Calculations on WTi$_{2}$(01$\bar{1}$1) surface [P$\bar{3}$m1, #164] with DFT-r2SCAN (remark: on (01−11), with the saddle 0.76 eV below the gas) yield a barrier to splitting gaseous H2O in r2SCAN of 0.00 eV.

With DFT-r2SCAN, we obtain for TiGeSi(010) surface [Cmcm, #63] (remark: on (010), O next to Ge, H to Ge and Ti) a barrier to splitting gaseous H2O in r2SCAN of 0.88 eV, a barrier to splitting adsorbed H2O in r2SCAN of 1.17 eV and a transition-state energy for splitting H2O in r2SCAN of 0.88 eV.